DFT results

[DFT-r2SCAN] fcc Cu, (111) face: H adsorption energy (r2SCAN) = -0.30 eV, DFT-r2SCAN CO adsorption energy = -0.94 eV, ΔE(H*) − ΔE(CO*) computed with r2SCAN = 0.64 eV
[DFT-r2SCAN] Ga2Zr (space group Imma), slab: large: H adsorption energy (r2SCAN) = -0.14 eV, N adsorption energy (r2SCAN) = -0.87 eV, r²SCAN adsorption energy difference ΔE_H* − ΔE_N* = 0.73 eV